Computed values

* RbCaMnCl6 (space group No. 5): r2SCAN+U+rVV10 shifted to the HSE06 gap long-wavelength refractive index 1.72, high-frequency relative permittivity 2.96, n at 589 nm 1.73, long-wavelength refractive-index anisotropy 0.157, refractive-index anisotropy at 589 nm 0.279, direct-transition absorption onset at α = 1 × 10⁴ cm⁻¹ 1.99 eV
* KNaYCl5 (space group No. 15): r2SCAN+rVV10 shifted to the HSE06 gap long-wavelength refractive index 1.62, high-frequency relative permittivity 2.62, n at 589 nm 1.64, long-wavelength refractive-index anisotropy 0.021, refractive-index anisotropy at 589 nm 0.022, Abbe number 42
* TlBe2VF8 (space group R-3): r2SCAN+U shifted to the HSE06 gap long-wavelength refractive index 1.52, high-frequency relative permittivity 2.30, n at 589 nm 1.53, long-wavelength refractive-index anisotropy 0.001, refractive-index anisotropy at 589 nm 0.001, Abbe number 59
* NaPbCuS2 (space group No. 13): r2SCAN shifted to the HSE06 gap long-wavelength refractive index 2.48, high-frequency relative permittivity 6.15, n at 589 nm 2.68, long-wavelength refractive-index anisotropy 0.105, refractive-index anisotropy at 589 nm 0.126, direct-transition absorption onset at α = 1 × 10⁴ cm⁻¹ 2.83 eV
* C2H14N2O16P4Sc2 (space group No. 13): r2SCAN+rVV10 shifted to the HSE06 gap long-wavelength refractive index 1.62, high-frequency relative permittivity 2.62, n at 589 nm 1.63, long-wavelength refractive-index anisotropy 0.044, refractive-index anisotropy at 589 nm 0.045, Abbe number 70
* Tl2GeS3 (space group No. 2): r2SCAN+rVV10 shifted to the HSE06 gap long-wavelength refractive index 2.64, high-frequency relative permittivity 6.95, n at 589 nm 2.90, long-wavelength refractive-index anisotropy 0.197, refractive-index anisotropy at 589 nm 0.284, direct-transition absorption onset at α = 1 × 10⁴ cm⁻¹ 2.58 eV
* C24H30N6O6S4 (space group No. 2): r2SCAN+rVV10 shifted to the HSE06 gap long-wavelength refractive index 1.77, high-frequency relative permittivity 3.13, n at 589 nm 1.83, long-wavelength refractive-index anisotropy 0.243, refractive-index anisotropy at 589 nm 0.309, Abbe number 16
* TcP2O7 (space group No. 4): r2SCAN shifted to the HSE06 gap long-wavelength refractive index 1.77, high-frequency relative permittivity 3.15, n at 589 nm 1.81, long-wavelength refractive-index anisotropy 0.060, refractive-index anisotropy at 589 nm 0.068, Abbe number 26
* KNO3 phase IV (space group No. 62): r2SCAN shifted to the HSE06 gap long-wavelength refractive index 1.56, high-frequency relative permittivity 2.44, n at 589 nm 1.58, long-wavelength refractive-index anisotropy 0.160, refractive-index anisotropy at 589 nm 0.172, Abbe number 43; vs measured: refractive index 1.335 (at 589 nm, lower of two listed indices), size of the birefringence 0.17 (orthorhombic nitre, at 589 nm)
* Cs2PaI2Cl4 (space group No. 139): r2SCAN+rVV10 shifted to the HSE06 gap long-wavelength refractive index 1.74, high-frequency relative permittivity 3.03, n at 589 nm 1.77, long-wavelength refractive-index anisotropy 0.050, refractive-index anisotropy at 589 nm 0.057, Abbe number 39
* NaLi2Np3Se6 (space group No. 12): r2SCAN shifted to the HSE06 gap long-wavelength refractive index 2.62, high-frequency relative permittivity 6.85, n at 589 nm 3.06, long-wavelength refractive-index anisotropy 0.359, refractive-index anisotropy at 589 nm 0.849, direct-transition absorption onset at α = 1 × 10⁴ cm⁻¹ 1.48 eV
* CuCo4FeSe8 (space group No. 216): r2SCAN shifted to the HSE06 gap long-wavelength refractive index 4.49, high-frequency relative permittivity 20.2, n at 589 nm 3.93, direct-transition absorption onset at α = 1 × 10⁴ cm⁻¹ 1.12 eV, calculated absorption onset relative to the band gap 0.37 eV, direct-transition absorption onset at α = 10 × 10⁴ cm⁻¹ 1.13 eV